## calcium monoselenide [P6$_3$/mmc, no. 194]
r²SCAN results
unit-cell volume: 128.1 Å³
number of atoms in the cell: 4